{"compound": "Ta₃S₅", "space_group": "P1", "method": "r2SCAN", "states at Fermi level with spin-orbit coupling [per eV per atom]": 0.05, "cohesive energy with spin-orbit coupling [eV/atom]": 5.88}
{"compound": "RhNiAc₄Br₂", "space_group": "P2/m", "method": "r²SCAN+rVV10", "states at Fermi level with spin-orbit coupling [per eV per atom]": 0.51}
{"compound": "Ir₃Ni", "space_group": "C2/m", "method": "r2SCAN", "states at Fermi level with spin-orbit coupling [per eV per atom]": 0.98, "cohesive energy with spin-orbit coupling [eV/atom]": 5.93}
{"compound": "La3Pt2Ge3", "space_group": "Cmcm", "method": "r2SCAN", "states at Fermi level with spin-orbit coupling [per eV per atom]": 0.29}